{"compound": "NaH2I", "space_group": "P21/m", "method": "DFT-LDA", "cell volume (Z = 2) [Å³]": 169.0, "volume per atom [Å³]": 21.13}
{"compound": "tetragonal cadmium mercury chloride (CdHgCl4)", "space_group": "P-4m2", "method": "PBE+D3(BJ)", "unit cell volume [Å³]": 157.8, "number of formula units Z": 1}
{"compound": "tetragonal sodium silver bromide (NaAg3Br4)", "space_group": "I-42m", "method": "r2SCAN+rVV10", "cell volume [Å³]": 490.9, "number of atoms in the cell": 16}
{"compound": "hexagonal intermetallic LaPd", "space_group": "P63/mmc", "method": "r2SCAN+rVV10", "unit-cell volume [Å³]": 105.7, "number of formula units Z": 2, "volume per atom [Å³]": 26.42}
{"compound": "tetragonal intermetallic VMn2", "space_group": "I4/mmm", "method": "BLYP", "unit-cell volume [Å³]": 71.53, "number of atoms in the cell": 6, "volume per atom [Å³]": 11.92}
{"compound": "cubic intermetallic Al3Ag", "space_group": "Pm-3m", "method": "EAM (force field)", "volume of the conventional unit cell [Å³]": 66.78, "number of formula units Z": 1, "volume per atom [Å³]": 16.70}
{"compound": "Si5Ge3", "space_group": "P-43m", "method": "MACE-MPA-0 (machine-learned potential)", "cell volume (8 atoms) [Å³]": 171.0, "volume per atom [Å³]": 21.38}
{"compound": "hexagonal TaSiC2", "space_group": "P63mc", "method": "SevenNet-0 (machine-learned potential)", "conventional cell volume [Å³]": 97.88, "number of atoms in the cell": 8, "volume per atom [Å³]": 12.23}